| formula | symmetry | case | functional | remark | result | observed |
|---|---|---|---|---|---|---|
| rock-salt GaN | Fm-3m | +2% uniaxial strain along [001] | GFN1-xTB (tight binding) | - | total energy per atom referenced to zero strain 2.335 meV/atom; uniaxial stress (+ tensile, − compressive) 3.048 GPa | - |
| ordered Cs2Ga2.5Al0.5 | C2 | - | DFT-r2SCAN | - | electron effective mass along [010] 0.25 m0; electron effective mass along a direction 20° from [001] 0.47 m0; conduction-band effective mass 20° off the bc-plane normal 2.3 m0 | - |
| Sr2TaN3 | C2/c | - | r2SCAN shifted to the HSE06 gap | - | long-wavelength refractive index 2.30; electronic dielectric constant 5.28; real part of the complex refractive index at 589 nm 2.41; optical anisotropy Δn in the long-wavelength limit 0.049; optical anisotropy Δn (589 nm) 0.037; Abbe number Vd 15 | - |
| ZrAgAu | P-6m2 | - | DFT-r2SCAN | - | nearest-neighbour Ag–Au distance 2.73 Å; Zr–Zr nearest-neighbor distance 2.87 Å | - |
| LaScZn2 | P4/mmm | - | DFT-r2SCAN | - | Re(ε) at 633 nm -0.24; imaginary part of the relative permittivity at 633 nm 20 | - |
| Na4HgP2 | R-3m | La_Hg, at the chemical potential limit most favorable to the defect | r2SCAN+rVV10 with HSE06 band edges | further charges may be stable | ΔEf(q = +1) with the Fermi energy at the VBM 0.96 eV; ΔEf(q = -1) with the Fermi energy at the VBM 3.62 eV | - |
| Heusler VCo2Al | - | - | r2SCAN+rVV10 | - | V/N 11.6 Å³/atom | - |
| tavorite lithium cobalt fluorosulfate | - | - | r2SCAN+U | - | stiffness matrix element C44 44.6 GPa; stiffness matrix element C55 27.6 GPa; stiffness matrix element C66 26.5 GPa; stiffness matrix element C14 12.3 GPa; stiffness matrix element C15 -1.9 GPa; stiffness matrix element C16 -9.7 GPa | - |
| K2SeS2 | Cmc21 | - | r2SCAN+rVV10 | - | V/N 27.1 Å³/atom | - |
| CrAu2 | I4/mmm | Au_Cr^{0}, calculated in a cell of 24 atoms | PBEsol+DMFT | - | long-time d-shell moment in the paramagnet (maximum over sites) 4.413 Bohr magnetons; maximum short-time (τ = 0) d-shell moment 4.486 Bohr magnetons | - |
| Cu2CdTiO4 | I-42m | - | DFT-r2SCAN | - | theoretical bandgap energy 0.00 eV | - |
| orthorhombic zirconium phosphate tungstate | - | Tb_Zr | DFT-HSE06 | further charges may be stable; 4f levels left out | (0/-) level relative to the valence band maximum 0.80 eV; (0/-) level's depth below the conduction band minimum 4.48 eV | - |
| Se in place of Si at the interface of NiSi2(111) on Si(111), type B | - | 1.95×10¹⁴ per cm² | DFT-r2SCAN | an idealized interface; this method failed its lab check | relative energy (Si site in bulk-like NiSi2 vs. main interface site) 1.29 eV | - |
| kappa-gallium sesquioxide | Pna2_1 | - | DFT-r2SCAN | - | position of the strongest Raman peak 413 cm⁻¹; percent area of the most intense Raman band 8; scattering efficiency of the most intense Raman band 7.0 ×10⁻⁹ per cm per sr; spectrally integrated Raman efficiency (all bands) 93 ×10⁻⁹ per cm per sr; orientationally averaged clamped-ion permittivity 3.88 | Ga2O3 (C2/m): electronic permittivity 3.7 (from n squared) |
| Pd8Sn2S | Immm | - | DFT-r2SCAN | - | V/N 16.1 Å³/atom | - |
| hexagonal AlN (10-10)/2H-AgAlO2 (11-20) junction | - | - | r2SCAN+rVV10 | - | interface separation energy 2.55 J m-2; shortest interfacial contact distance 1.83 Å; interface dipole potential step ΔV 0.723 eV | - |
| Ti4CrCo3 | P4/mmm | - | DFT-r2SCAN | - | imaginary part of the interband dielectric function at 3 eV 27; imaginary part of the interband dielectric function at 5 eV 8.7 | - |
| Mg2MnNi2 | Immm | - | DFT-r2SCAN | - | plasma energy 4.98 eV; vF,rms 5.72 ×10⁵ m/s; ρ0λ product 12.5 ×10⁻¹⁶ Ω m²; lowest plasma frequency ωp 4.74 eV; highest plasma frequency ωp in any direction 5.17 eV; resistivity–mean free path product along the best axis 10.7 ×10⁻¹⁶ Ω m² | - |
| TiTaRu4AlSi | P4/mmm | temperature: 300 | DFT-r2SCAN | - | Γ_4ph/Γ_total of heat-carrying phonons at room temperature (r2SCAN, BTE) 2.8 %; Λ at κ_cum/κL = 0.5 (r2SCAN phonon BTE, 300 K) 39.6 nm | - |
| Cs2K3NaCl6 | C2/m | - | r2SCAN+rVV10 shifted to the HSE06 gap | - | long-wavelength refractive index 1.57; electronic dielectric constant 2.46; real part of the complex refractive index at 589 nm 1.59; optical anisotropy Δn in the long-wavelength limit 0.002; optical anisotropy Δn (589 nm) 0.002; Abbe number Vd 48 | - |
| Cu2SnSe2S | Cmc2_1 | conduction electrons | HSE06 + spin-orbit coupling | - | S at carrier concentration 1e+18 cm⁻³ and T = 300 K -194 μV/K; S at carrier concentration 1e+19 cm⁻³ and T = 300 K -67 μV/K; S at carrier concentration 1e+20 cm⁻³ and T = 300 K -35 μV/K | - |
| CaRuZn (011) | Imma | terminated by Zn over Ca and, on the other side, terminated by Ca over Ru2Zn | DFT-r2SCAN | - | averaged surface energy E_surf 1.04 J m-2; average of the principal surface stresses (mean of both faces, tension positive) 2.5 N/m | - |
| Sr2Cu4ZnGa3 | P-4m2 | - | DFT-r2SCAN | - | V/N 18.8 Å³/atom | - |
| LaGaOS2 | Pca21 | - | DFT-r2SCAN | - | powder SHG coefficient 4.04 pm/V; maximum SHG coefficient d for parallel pump and harmonic polarizations 7.67 pm/V; Miller's rule coefficient Δ 0.047 pm/V | - |